Calculated properties

Crystal; Symmetry; Functional; Result
CuCrF8; I4/m; r2SCAN+D4; "unit cell volume (160 atoms) 2155 Å³; volume per atom 13.47 Å³"
LaBS3; C2/m; PET-OMAD-S (machine-learned potential); unit cell volume (Z = 4) 386.0 Å³